DFT results

DFT-r2SCAN run on NaLi2Sb (space group No. 225) finished: phonon free energy at 50 K = 37 meV atom⁻¹, phonon free energy at 100 K = 34 meV atom⁻¹, phonon free energy at 200 K = 17 meV atom⁻¹, phonon free energy at 298 K = -10 meV atom⁻¹, phonon free energy at 600 K = -135 meV atom⁻¹, phonon free energy at 1000 K = -358 meV atom⁻¹
r2SCAN+rVV10 run on CmHCl2 (space group R3m) finished: phonon free energy at 50 K = 72 meV atom⁻¹, phonon free energy at 100 K = 68 meV atom⁻¹, phonon free energy at 200 K = 52 meV atom⁻¹, phonon free energy at 298 K = 28 meV atom⁻¹, phonon free energy at 600 K = -82 meV atom⁻¹, phonon free energy at 1000 K = -281 meV atom⁻¹
r2SCAN+rVV10 run on SO2 (space group No. 41) finished: phonon free energy at 50 K = 74 meV atom⁻¹, phonon free energy at 100 K = 69 meV atom⁻¹, phonon free energy at 200 K = 49 meV atom⁻¹, phonon free energy at 298 K = 21 meV atom⁻¹, phonon free energy at 600 K = -100 meV atom⁻¹, phonon free energy at 1000 K = -312 meV atom⁻¹
DFT-r2SCAN run on LiAg2VO4 (space group I-4) finished: phonon free energy at 50 K = 59 meV atom⁻¹, phonon free energy at 100 K = 55 meV atom⁻¹, phonon free energy at 200 K = 39 meV atom⁻¹, phonon free energy at 298 K = 15 meV atom⁻¹, phonon free energy at 600 K = -96 meV atom⁻¹, phonon free energy at 1000 K = -298 meV atom⁻¹
r2SCAN+rVV10 run on Ba2CaAg2S4 (space group C2/m) finished: phonon free energy at 50 K = 26 meV atom⁻¹, phonon free energy at 100 K = 21 meV atom⁻¹, phonon free energy at 200 K = -2 meV atom⁻¹, phonon free energy at 298 K = -36 meV atom⁻¹, phonon free energy at 600 K = -184 meV atom⁻¹, phonon free energy at 1000 K = -440 meV atom⁻¹
r2SCAN+rVV10 run on Ba2ZnP2 (space group Ibam) finished: phonon free energy at 50 K = 26 meV atom⁻¹, phonon free energy at 100 K = 21 meV atom⁻¹, phonon free energy at 200 K = -2 meV atom⁻¹, phonon free energy at 298 K = -37 meV atom⁻¹, phonon free energy at 600 K = -185 meV atom⁻¹, phonon free energy at 1000 K = -442 meV atom⁻¹
DFT-r2SCAN run on Co2Ge (space group No. 62) finished: phonon free energy at 50 K = 36 meV atom⁻¹, phonon free energy at 100 K = 34 meV atom⁻¹, phonon free energy at 200 K = 19 meV atom⁻¹, phonon free energy at 298 K = -7 meV atom⁻¹, phonon free energy at 600 K = -127 meV atom⁻¹, phonon free energy at 1000 K = -345 meV atom⁻¹
DFT-r2SCAN run on Cu2TiS3 (space group No. 12) finished: phonon free energy at 50 K = 40 meV atom⁻¹, phonon free energy at 100 K = 36 meV atom⁻¹, phonon free energy at 200 K = 21 meV atom⁻¹, phonon free energy at 298 K = -4 meV atom⁻¹, phonon free energy at 600 K = -124 meV atom⁻¹, phonon free energy at 1000 K = -340 meV atom⁻¹
r2SCAN+rVV10 run on PtSnSe4 (space group No. 10) finished: phonon free energy at 50 K = 28 meV atom⁻¹, phonon free energy at 100 K = 24 meV atom⁻¹, phonon free energy at 200 K = 3 meV atom⁻¹, phonon free energy at 298 K = -28 meV atom⁻¹, phonon free energy at 600 K = -168 meV atom⁻¹, phonon free energy at 1000 K = -413 meV atom⁻¹
DFT-r2SCAN run on In2TeO6 (space group P321) finished: phonon free energy at 50 K = 70 meV atom⁻¹, phonon free energy at 100 K = 69 meV atom⁻¹, phonon free energy at 200 K = 60 meV atom⁻¹, phonon free energy at 298 K = 44 meV atom⁻¹, phonon free energy at 600 K = -39 meV atom⁻¹, phonon free energy at 1000 K = -204 meV atom⁻¹
DFT-r2SCAN run on Sr4AlRuO8 (space group No. 65) finished: phonon free energy at 50 K = 59 meV atom⁻¹, phonon free energy at 100 K = 57 meV atom⁻¹, phonon free energy at 200 K = 47 meV atom⁻¹, phonon free energy at 298 K = 29 meV atom⁻¹, phonon free energy at 600 K = -64 meV atom⁻¹, phonon free energy at 1000 K = -244 meV atom⁻¹
DFT-r2SCAN run on CaBiO2Cl (space group No. 11) finished: phonon free energy at 50 K = 46 meV atom⁻¹, phonon free energy at 100 K = 43 meV atom⁻¹, phonon free energy at 200 K = 27 meV atom⁻¹, phonon free energy at 298 K = 2 meV atom⁻¹, phonon free energy at 600 K = -114 meV atom⁻¹, phonon free energy at 1000 K = -325 meV atom⁻¹
DFT-r2SCAN run on La2Rh3Sn5 (space group Ibam) finished: phonon free energy at 50 K = 22 meV atom⁻¹, phonon free energy at 100 K = 16 meV atom⁻¹, phonon free energy at 200 K = -9 meV atom⁻¹, phonon free energy at 298 K = -45 meV atom⁻¹, phonon free energy at 600 K = -202 meV atom⁻¹, phonon free energy at 1000 K = -469 meV atom⁻¹
DFT-r2SCAN run on Co3Ga4 (space group R-3m) finished: phonon free energy at 50 K = 34 meV atom⁻¹, phonon free energy at 100 K = 31 meV atom⁻¹, phonon free energy at 200 K = 15 meV atom⁻¹, phonon free energy at 298 K = -11 meV atom⁻¹, phonon free energy at 600 K = -135 meV atom⁻¹, phonon free energy at 1000 K = -359 meV atom⁻¹
r2SCAN+U run on CoPdF6 (space group No. 148) finished: phonon free energy at 50 K = 56 meV atom⁻¹, phonon free energy at 100 K = 55 meV atom⁻¹, phonon free energy at 200 K = 44 meV atom⁻¹, phonon free energy at 298 K = 25 meV atom⁻¹, phonon free energy at 600 K = -70 meV atom⁻¹, phonon free energy at 1000 K = -254 meV atom⁻¹
DFT-r2SCAN run on Li2EuSiO4 (space group No. 152) finished: phonon free energy at 50 K = 79 meV atom⁻¹, phonon free energy at 100 K = 78 meV atom⁻¹, phonon free energy at 200 K = 70 meV atom⁻¹, phonon free energy at 298 K = 56 meV atom⁻¹, phonon free energy at 600 K = -20 meV atom⁻¹, phonon free energy at 1000 K = -175 meV atom⁻¹